Ir2Cu2Pt (C2/m) by r2SCAN+rVV10 -> unit cell volume (10 atoms) 134.0 Å³, volume per atom 13.40 Å³
monoclinic Pb2LaTaO6 (C2/m, no. 12) by SevenNet-0 (machine-learned potential) -> volume of the unit cell 318.4 Å³, number of atoms in the cell 20